| compound | space group | system | theory | remark | result |
|---|---|---|---|---|---|
| Co2MnAl (100)/AlO2H (100) interface | - | - | r2SCAN+rVV10 | this method failed a lab check: work of separation | work of separation 0.84 J/m² |
| c-silicon | - | complex formed by an interstitial fluorine atom and a substitutional arsenic atom | HSE06 hybrid DFT | - | metastable (2+/+) charge transition level above the VBM 0.71 eV; metastable (2+/+) charge transition level below the CBM 0.43 eV |
| W2Co | I4/mcm | - | MACE-MPA-0 (machine-learned potential) | - | min. optical phonon freq. at Γ (imag. as negative) 58.71 1/cm |
| Mg2PtSn2 | P-1, #2 | - | r2SCAN meta-GGA | - | Pt 5d PDOS at E_F (states/eV/Pt atom) 0.21; Sn 5s PDOS at E_F (states/eV/Sn atom) 0.046; Sn 5p PDOS at E_F (states/eV/Sn atom) 0.52 |
| HfMgSc2Se6 | R3, #146 | ISPIN = 1 | r2SCAN+rVV10 | - | calculated smallest valence-to-conduction band separation at the same k-point 1.95 eV |
| α-gallium nitride | - | gallium interstitial | DD-RSH-CAM | further charges may be stable | emission bandwidth at 300 K for hole capture by a center of charge +2 0.57 eV |
| C32H26N2O12 | P-1, #2 | - | r2SCAN+rVV10 | - | E_form -0.3 eV atom⁻¹ |
| AgNi2Sn | P6_3/mmc, #194 | cell parameters taken from Ni2InSn | r2SCAN meta-GGA | - | ρ_ph(300 K) in the ab plane 11.66 μΩ-cm; phonon resistivity ρ_ph parallel to c at T = 300 K 20.93 μΩ-cm; electron-phonon coupling constant λ 0.399; average distance an electron travels between collisions at 300 K 6.898 nm |
| AgBr4Np | P2/m, #10 | - | r2SCAN+rVV10 | - | hole effective mass along [010] 0.73 m_e |
| cubic GaN (110) deposited on BaSrTi2O6 (100) [perovskite (110)] | - | - | r2SCAN+rVV10 with HSE06 band edges | - | VBM of GaN relative to BaSrTi2O6 1.35 eV; CBM of GaN relative to BaSrTi2O6 1.04 eV |
| AgAuSe3Te | P2_1/m, #11 | - | r2SCAN+rVV10 | - | C44 16.2 GPa; C55 9.2 GPa; C66 28.1 GPa; C15 5.5 GPa; C25 5.8 GPa; C35 3.8 GPa |
| NiO5Sr3 | C2/m, #12 | - | r2SCAN+U | the magnetic order is undecided | magnetic moment per atom 0.0 μ_B/atom |
| Cl8Co2KPb | R-3, #148 | - | r2SCAN+U+rVV10 | - | calculated electronic band gap 0.0 eV |
| AuV | P4/nmm, #129 | - | r2SCAN meta-GGA | - | E_form -0.1 eV atom⁻¹ |
| Y3(SeO3)4F | P63 | - | r2SCAN meta-GGA | - | conduction-band effective mass 9.30 m_e |
| CaMnOSe | Pnma, #62 | - | r2SCAN meta-GGA | - | Néel temperature 225 K; mean-field ordering temperature 577 K; paramagnetic Curie–Weiss temperature -629 K; width of the magnon spectrum 60 meV; highest magnon speed 22 km/s |
| H6Rb3Rh | Fm-3m, #225 | at a pressure of 6 GPa | LMBJ | - | calculated direct band gap 4.523 eV |
| Pb2CdSnTe4 | P-1 | - | r2SCAN meta-GGA | doubtful | D(E) averaged from about 0.4 eV below to about 0.4 eV above E_F 0.114 states/eV per atom |
| diamond (111) covered by TaV2 | - | - | r2SCAN with HSE06 band edges | this method failed its lab check | n-type barrier height 3.57 eV; p-type barrier height 1.73 eV |
| SrYAuSe3 | P21/m | - | r2SCAN + SOC | The undoped crystal's own electrons and holes change the coefficient by 10 μV/K or more up to 10¹⁹ per cm³ at 600 K and up to 10¹⁹ at 900 K, and the second set's often at heavier doping and lower temperature too. Those values, of which some even have their sign reversed, hang on the gap, and on giving electrons and holes the same relaxation time. r2SCAN usually makes a gap too narrow. HSE06 gives these bands a gap of 0.91 eV | intrinsic S at T = 300 K (DOS scattering model) -596 uV/K; intrinsic S at T = 600 K (DOS scattering model) -311 uV/K; intrinsic S at T = 900 K (DOS scattering model) -227 uV/K |
| Ca4Ga3Zn | Pmm2, #25 | - | r2SCAN meta-GGA | - | width of the hyperbolic region 0.04 eV; mean imaginary part of the interband dielectric function from 800 to 2500 nm 25 |
| Br3ClF4Rb2Sc2 | I4mm, #107 | - | HSE06 hybrid DFT | - | polycrystalline P-wave velocity 4.547 km/s; transverse acoustic velocity v_T in polycrystalline form 2.546 km/s; elastic Debye temperature θ_D 288.5 K |
| W0.5Mo0.5S2/WTe2 vdW heterojunction | - | - | HSE06 with r2SCAN's spin-orbit shift | - | calculated E_g(WTe2) 1.14 eV; calculated E_g(W0.5Mo0.5S2) 2.05 eV |
| Mg2PdSr | Cmcm, #63 | - | r2SCAN meta-GGA | metallic, and in good metals electrons carry most of the heat | electronic thermal conductivity from the Wiedemann–Franz law at 300 K 44 W/m-K; ratio of bulk to shear moduli (K/G) 2.15; P-wave velocity V_P 3.93 km/s; S-wave velocity V_S 2.11 km/s; mean sound velocity v_m 2.35 km/s; T_D 238 K; minimum lattice thermal conductivity κ_min 0.52 W/m-K |
| CoO6PdPt2 | Cmmm, #65 | - | r2SCAN+U | - | magnetic moment per atom 0.0 μ_B/atom |
| Ba3SiI2 | Fddd | - | r2SCAN+rVV10 | - | electron effective mass along the b axis 0.40 m_e; electron m* (∥ a) 0.44 m_e; c-axis electron effective mass 0.48 m_e |
| Li3S8SnY3 | R-3m, #166 | - | r2SCAN meta-GGA | - | electron occupation of the 4d subshell per yttrium atom 1.7; electron occupation of the 5s subshell per tin atom 1.1; occupied Sn 5s band center relative to the valence band maximum -7.36 eV; electron occupation of the 5p subshell per tin atom 2.0; electron occupation of the 3p subshell per sulfur atom 4.9; occupied S 3p band center relative to the valence band maximum -1.68 eV |
| MgZrPt2Al2 | P-3m1 | - | r2SCAN meta-GGA | - | modulus of rigidity 54.0 GPa; Young's modulus of elasticity 144 GPa; Poisson's ratio 0.33; mass per unit volume 9.27 g/cm3; bulk modulus under hydrostatic loading 138 GPa; universal anisotropy 0.37 |
| BaPd4Sn2 | I4/mcm, #140 | - | r2SCAN meta-GGA | - | electron occupation of the 5p subshell per tin atom 2.8; Sn 5p-band center vs. E_F (occupied states) -3.12 eV |
| Al2B2NP3 | P3m1, #156 | [11-20] axis strained by +1%, remaining dimensions unchanged | GGA-PBEsol | - | D(E) averaged from about 0.2 eV below to about 0.2 eV above E_F 0.127 states/eV per atom; E_strain 0.893 meV per atom; tension-positive uniaxial stress 2.108 GPa |
| ordered MgSe0.5S0.5 | P-4m2, #115 | - | r2SCAN meta-GGA | - | electric field gradient V_zz at Mg -0.21 ×10²¹ V/m²; η_Q(Mg) 0.79; magnitude of the Mg quadrupole coupling constant 1.03 MHz; highest nuclear quadrupole resonance frequency of magnesium 0.282 MHz; electric field gradient V_zz at Se 2.84 ×10²¹ V/m²; η_Q(Se) 0.00 |
| CaF6Ru | R-3, #148 | - | r2SCAN meta-GGA | - | μ_0M_s 0.19 T |